{"compound": "rutile SnO₂", "space_group": "P4₂/mnm", "method": "DFT-PBEsol", "volume of the conventional unit cell (Z = 2) [Å³]": 73.28, "volume per atom [Å³]": 12.21}
{"compound": "9R Li", "space_group": "R-3m", "method": "DFT-r2SCAN", "volume of the conventional unit cell (hexagonal axes, 9 atoms) [Å³]": 183.4, "volume per atom [Å³]": 20.38}
{"compound": "HfZr3C2", "space_group": "R-3m", "method": "DFT-r2SCAN", "volume of the conventional unit cell (hexagonal axes) [Å³]": 619.2, "number of atoms in the cell": 36}
{"compound": "rhombohedral Ba₂PtSe", "space_group": "R-3m", "method": "DFT-r2SCAN", "volume of the conventional unit cell (hexagonal axes, Z = 3) [Å³]": 417.4}
{"compound": "CrBO4", "space_group": "I-4", "method": "DFT-r2SCAN", "volume of the conventional unit cell (12 atoms) [Å³]": 148.2}
{"compound": "tetragonal CuZn₂AlSe₄", "space_group": "I-42m", "method": "DFT-r2SCAN", "volume of the conventional unit cell [Å³]": 354.7, "number of atoms in the cell": 16}
{"compound": "trigonal InB₃N₂As₂", "space_group": "P3m1", "method": "rev-vdW-DF2", "volume of the conventional unit cell [Å³]": 100.7, "number of atoms in the cell": 8, "volume per atom [Å³]": 12.58}
{"compound": "orthorhombic TeTiO₄", "space_group": "Cmmm", "method": "PET-MAD-S 1.6 (machine-learned potential)", "volume of the conventional unit cell [Å³]": 145.9, "number of atoms in the cell": 12}